Computed values

Calculations on Zr3GeO8(001) deposited on Ni(100) with r2SCAN+rVV10 (remark: this method missed its lab check) yield an out-of-plane static permittivity of the film's bulk crystal of 15.7 and a bulk electronic dielectric constant of the film material normal to the interface of 4.56.